* orthorhombic O5TiY2: r²SCAN+rVV10 conventional cell volume (Z = 4) 425.0 Å³
* Al3SeTe2 (space group No. 12): HISS cell volume V 275.4 Å³, number of atoms in the cell 12
* Cs6KNaS4 (space group I-42m): DFT-HSE06 unit cell volume 1002 Å³, number of atoms in the cell 24
* CdCuI3 (space group No. 166): optB86b-vdW volume of the conventional unit cell (hexagonal axes) 960.3 Å³, number of atoms in the cell 30
* Ba5Ta2O10 (space group C2/m): DFT-r2SCAN unit cell volume 627.6 Å³, number of atoms in the cell 34
* NaORb (space group No. 216): DFT-r2SCAN unit-cell volume 246.5 Å³, number of atoms in the cell 12
* AGGS (space group No. 1): DFT-r2SCAN volume of the conventional unit cell 483.0 Å³, number of formula units Z 3
* SnO (space group P4/ncc): r²SCAN+rVV10 volume of the unit cell (40 atoms) 839.2 Å³